First-principles data

| crystal | space group | expt. | theory | result |
|---|---|---|---|---|
| C23H27BrO4 | P1 | - | r2SCAN+rVV10 | elastic shear modulus 5.5 GPa; E-modulus 14.2 GPa; Poisson's ratio 0.29; volumetric mass density 1.46 g/cc; incompressibility K 10.8 GPa; A^U 2.5 |
| TaCo4Al3 | I4/mmm | - | r2SCAN | elastic shear modulus 119 GPa; E-modulus 297 GPa |
| HfMn3 | I4mm | - | r2SCAN | elastic shear modulus 35 GPa; E-modulus 92 GPa |
| Nb5Si3B | P6_3/mcm | - | r2SCAN | elastic shear modulus 136 GPa; E-modulus 336 GPa |
| UVN2 | Pnma | - | r2SCAN | elastic shear modulus 133 GPa; E-modulus 332 GPa; Poisson's ratio 0.24; volumetric mass density 11.4 g/cc; incompressibility K 216 GPa; A^U 0.08 |
| Sc2SiO5 | I4_1/amd | Sc2SiO5 (monoclinic C2/c): density 3.52 g/cm³ (single crystal) | r2SCAN | elastic shear modulus 96.4 GPa; E-modulus 245 GPa; Poisson's ratio 0.27; volumetric mass density 3.32 g/cc; incompressibility K 174 GPa; A^U 0.19 |
| NiP2Se6 | C2 | - | r2SCAN+rVV10 | elastic shear modulus 13.6 GPa; E-modulus 34.8 GPa; Poisson's ratio 0.27; volumetric mass density 4.68 g/cc; incompressibility K 22.5 GPa; A^U 5.3 |
| BaPd2Ge | Pmmn | - | r2SCAN | elastic shear modulus 17.8 GPa; E-modulus 48.7 GPa; Poisson's ratio 0.37; volumetric mass density 7.43 g/cc; incompressibility K 59.4 GPa; A^U 2.7 |
| Na3B6O10Cl | P2_12_12_1 | - | r2SCAN | elastic shear modulus 30.7 GPa; E-modulus 74.4 GPa; Poisson's ratio 0.21; volumetric mass density 2.32 g/cc; incompressibility K 37.7 GPa; A^U 1.8 |
| Pd2NbGa | P4/mmm | - | r2SCAN | elastic shear modulus 67.3 GPa; E-modulus 180 GPa; Poisson's ratio 0.34; volumetric mass density 10.2 g/cc; incompressibility K 189 GPa; A^U 0.91 |
| Mg3ZnGa3Ge2 | P-62m | - | r2SCAN | elastic shear modulus 18.8 GPa; E-modulus 51.6 GPa; Poisson's ratio 0.37; volumetric mass density 5.02 g/cc; incompressibility K 65.0 GPa; A^U 1.4 |
| MoTe2O7 | P2_1/c | - | r2SCAN | elastic shear modulus 23 GPa; E-modulus 55 GPa |
| YRhAu2 | I4/mmm | - | r2SCAN | elastic shear modulus 52.0 GPa; E-modulus 139 GPa; Poisson's ratio 0.34; volumetric mass density 13.4 g/cc; incompressibility K 141 GPa; A^U 0.71 |
| AgCu2F8 | P2_1/c | - | r2SCAN | elastic shear modulus 13.4 GPa; E-modulus 35.2 GPa; Poisson's ratio 0.31; volumetric mass density 4.70 g/cc; incompressibility K 29.7 GPa; A^U 2.1 |
| ZrZn12 | I4/mmm | - | r2SCAN | elastic shear modulus 62.2 GPa; E-modulus 156 GPa; Poisson's ratio 0.26; volumetric mass density 7.68 g/cc; incompressibility K 106 GPa; A^U 0.44 |
| Sc2SbSe | Pmmn | - | r2SCAN | elastic shear modulus 47.8 GPa; E-modulus 118 GPa; Poisson's ratio 0.24; volumetric mass density 5.16 g/cc; incompressibility K 74.6 GPa; A^U 0.31 |
| LaCu4Si2 | Cmmm | - | r2SCAN | elastic shear modulus 66.1 GPa; E-modulus 167 GPa; Poisson's ratio 0.26; volumetric mass density 6.88 g/cc; incompressibility K 118 GPa; A^U 0.44 |
| MgHfPt2Bi2 | I-42d | - | r2SCAN | elastic shear modulus 42.3 GPa; E-modulus 112 GPa; Poisson's ratio 0.33; volumetric mass density 12.3 g/cc; incompressibility K 108 GPa; A^U 0.02 |
| CuHf4S8 | F-43m | - | r2SCAN+rVV10 | elastic shear modulus 36 GPa; E-modulus 92 GPa |
| BaAlSi | P-6m2 | - | r2SCAN | elastic shear modulus 40.7 GPa; E-modulus 96.8 GPa; Poisson's ratio 0.19; volumetric mass density 3.82 g/cc; incompressibility K 50.9 GPa; A^U 0.13 |
| La2MgPd3Sn4 | P-4m2 | - | r2SCAN | elastic shear modulus 30.8 GPa; E-modulus 82.7 GPa; Poisson's ratio 0.34; volumetric mass density 7.78 g/cc; incompressibility K 86.7 GPa; A^U 0.51 |
| Hf2CN | P4/mmm | - | r2SCAN | elastic shear modulus 205 GPa; E-modulus 490 GPa |
| La3CuGeSe7 | P6_3 | - | r2SCAN+rVV10 | elastic shear modulus 30 GPa; E-modulus 78 GPa |
| Na4ZrMo4O16 | I4_1/a | - | r2SCAN | elastic shear modulus 21.5 GPa; E-modulus 56.9 GPa; Poisson's ratio 0.33; volumetric mass density 3.85 g/cc; incompressibility K 54.2 GPa; A^U 0.28 |
| Sr4Bi2O | I4/mmm | - | r2SCAN+rVV10 | elastic shear modulus 29.5 GPa; E-modulus 72.2 GPa; Poisson's ratio 0.22; volumetric mass density 5.97 g/cc; incompressibility K 43.3 GPa; A^U 0.14 |
| ScPSe3S | P-1 | - | r2SCAN+rVV10 | elastic shear modulus 13.6 GPa; E-modulus 34.0 GPa; Poisson's ratio 0.25; volumetric mass density 3.91 g/cc; incompressibility K 19.7 GPa; A^U 3.7 |
| Mn2Ni2GaAs | P21/m | - | r2SCAN | elastic shear modulus 42 GPa; E-modulus 112 GPa |
| MoTeS | R3m | - | r2SCAN+rVV10 | elastic shear modulus 36.6 GPa; E-modulus 88.7 GPa; Poisson's ratio 0.21; volumetric mass density 6.65 g/cc; incompressibility K 41.1 GPa; A^U 2.7 |
| Y2MgZr3N6 | C2/m | - | r2SCAN | elastic shear modulus 150 GPa; E-modulus 363 GPa; Poisson's ratio 0.21; volumetric mass density 6.11 g/cc; incompressibility K 208 GPa; A^U 0.01 |
| Zr2B | C2/m | - | r2SCAN | elastic shear modulus 75.2 GPa; E-modulus 188 GPa; Poisson's ratio 0.25; volumetric mass density 6.31 g/cc; incompressibility K 126 GPa; A^U 0.30 |
| V7Te12 | C2/m | - | r2SCAN+rVV10 | elastic shear modulus 22.7 GPa; E-modulus 57.5 GPa; Poisson's ratio 0.27; volumetric mass density 6.56 g/cc; incompressibility K 40.1 GPa; A^U 0.68 |
| Sc2Fe2CP2 | C2/m | - | r2SCAN | elastic shear modulus 78.9 GPa; E-modulus 193 GPa; Poisson's ratio 0.22; volumetric mass density 4.99 g/cc; incompressibility K 103 GPa; A^U 1.7 |